At the MACE-MPA-0 (machine-learned potential) level, Co2Pt2Ni3 (P-1) shows a volume of the unit cell (7 atoms) of 87.44 Å³.
At the rev-vdW-DF2 level, rhombohedral dibismuth tritelluride (R-3m) shows a unit cell volume (hexagonal axes) of 522.0 Å³, a number of atoms in the cell of 15 and a volume per atom of 34.80 Å³.
At the r2SCAN meta-GGA level, Mn3Si8B48 (Pm) shows a unit cell volume (59 atoms) of 554.0 Å³ and a volume per atom of 9.390 Å³.
At the PET-MAD-S 1.6 (machine-learned potential) level, Ag2PbBr4 (C2/m) shows a volume of the unit cell (14 atoms) of 443.2 Å³ and a volume per atom of 31.66 Å³.
At the r2SCAN meta-GGA level, Hf24AlGe15 (Imm2) shows a conventional cell volume of 1503 Å³ and a number of atoms in the cell of 80.
According to PET-MAD-S 1.6+D3(BJ) (machine-learned potential), Ga5Al2Sb7 (I-4m2) has a unit-cell volume (Z = 2) of 800.7 Å³ and a volume per atom of 28.60 Å³.
At the r2SCAN+rVV10 level, HgBeTe2 (I-42d) shows a volume of the conventional unit cell of 443.0 Å³ and a number of atoms in the cell of 16.
According to r2SCAN+SOC, In2GaBSb4 (I-42m) has a unit cell volume (16 atoms) of 459.8 Å³ and a volume per atom of 28.74 Å³.
At the r2SCAN+U level, MnGaF5 (C2/c) shows a unit cell volume of 357.3 Å³ and a number of formula units Z of 4.
According to vdW-DF3-opt2, SiTe (silicon monotelluride) (C2) has a unit-cell volume of 244.3 Å³ and a number of atoms in the cell of 8.
According to r2SCAN+U+rVV10, FeNbO2F4 (Pc) has a unit cell volume (64 atoms) of 840.3 Å³.
According to r2SCAN+D3(BJ), Nb3ReS8 (R3m) has a unit cell volume (hexagonal axes, 36 atoms) of 673.5 Å³.
At the SevenNet-l3i5 (machine-learned potential) level, Tl2SnBr6 (Fm-3m) shows a volume of the unit cell of 1257 Å³ and a number of formula units Z of 4.
At the r2SCANh level, BeSiP2 (I-42d) shows a cell volume V (Z = 4) of 265.9 Å³.
At the SevenNet-0 (machine-learned potential) level, CdZn5S2O4 (P3m1) shows a conventional cell volume of 186.6 Å³ and a number of formula units Z of 1.
At the r2SCAN+D3(BJ) level, rock-salt BaSe (Fm-3m) shows a volume of the unit cell (Z = 4) of 290.6 Å³.